DFT results

Formula & Space group & Theory & Result \\
\hline
Co1 Cu1 Sc3 & Fmmm & DFT-r2SCAN & elastic tensor component C44 20.8 GPa; elastic tensor component C55 19.8 GPa; elastic tensor component C66 9.9 GPa \\
Lu3 Ni6 Si2 & Im-3m & DFT-r2SCAN & elastic tensor component C11 224 GPa; elastic tensor component C12 97.4 GPa; elastic tensor component C44 99.6 GPa \\
Ba1 Mg3 Sr2 & P4/mmm & DFT-r2SCAN & elastic tensor component C11 26.3 GPa; elastic tensor component C12 15.8 GPa; elastic tensor component C13 15.1 GPa; elastic tensor component C33 27.9 GPa; elastic tensor component C44 18.6 GPa; elastic tensor component C66 20.2 GPa \\
Sr2Pd6As3 & P-62m & DFT-r2SCAN & elastic tensor component C11 151 GPa; elastic tensor component C12 78.9 GPa; elastic tensor component C13 70.1 GPa; elastic tensor component C33 157 GPa; elastic tensor component C44 38.9 GPa \\